Simulation summary

[DFT-r2SCAN] Na3Y(CO3)3 (Ama2): refractive indices for light polarised (along a) = 1.599, refractive indices for light polarised (along b) = 1.592, refractive indices for light polarised (along c) = 1.552
[DFT-r2SCAN] SrCa2(TeO3)3 (P21): refractive indices for light polarised (at θ = 65° from z and φ = 0° from x) = 1.756, refractive indices for light polarised (at θ = 25° from z and φ = 180° from x) = 1.806, refractive indices for light polarised (along b) = 1.822
[DFT-r2SCAN] Ag2InAsS4 (P1): refractive indices for light polarised (at θ = 78° from z and φ = −171° from x) = 3.007, refractive indices for light polarised (at θ = 61° from z and φ = 92° from x) = 3.071, refractive indices for light polarised (at θ = 32° from z and φ = −60° from x) = 3.188
[r²SCAN and r²SCAN+rVV10] Ba2YInS5 (Cmc2_1): refractive indices for light polarised (along a) = 2.349, refractive indices for light polarised (along b) = 2.296, refractive indices for light polarised (along c) = 2.285
[DFT-r2SCAN] ordered Mg0.5Hg0.5S (R3m): refractive indices for light polarised (across c) = 2.448, refractive indices for light polarised (along c) = 2.340